{"formula": "U2CoO6", "sg": "#150", "xc": "r²SCAN+U", "average vibrational frequency of the cobalt atoms [cm^-1]": 194, "average vibrational frequency of the uranium atoms [cm^-1]": 145, "average vibrational frequency of the oxygen atoms [cm^-1]": 365}